Simulation summary

Nb(100) on a WC(10-10) substrate was studied in r2SCAN+rVV10, where its work of separation equals 5.23 J/m^2, its shortest interatomic distance across the interface equals 2.07 angstrom and its interfacial contact potential equals -1.57 eV.
Within r2SCAN, AlTa4S8 (P63/mmc) is found to have a real part of the relative permittivity at 633 nm of 10 and a dielectric loss factor ε″ at 633 nm wavelength of 1.7.
Mg6MnAs2 (P-62m, #189) (uniaxially strained by -0.75% along [0001]) was studied in PBEsol, where its a-axis lattice constant equals 7.179 angstrom, its c-axis lattice parameter equals 3.955 angstrom, its volumetric mass density equals 3.298 g/cm³, its mean nearest-neighbor separation equals 2.766 angstrom, its d_min(As–first shell) equals 2.709 angstrom and its longest center-to-vertex distance in the As coordination polyhedron equals 2.950 angstrom.
Within HSE06, PdTi2S4 (C2/m, #12) is found to have a calculated band gap of 0.00 eV.
Within r2SCAN, a (111)-oriented surface of KBaBO3 (C2/m, #12) is found to have a surface energy per unit area of 0.56 J/m^2.
Ca4As2O(001) on a Lu2O3(100) substrate was studied in r2SCAN+rVV10, where its work of separation equals 1.81 J/m^2, its shortest interatomic distance across the interface equals 2.19 angstrom and its interfacial dipole shift equals 1.80 eV.
A (010)-oriented surface of Cs4IrO4 (C2/m, #12) (t_film = 13.3 Å) was studied in HSEsol, where its highest spin moment of any atom equals 1.708 μ_B.
NbOClBr2 (C2, #5) was studied in r2SCAN+D3(BJ), where its formation energy equals -1.80 eV/atom.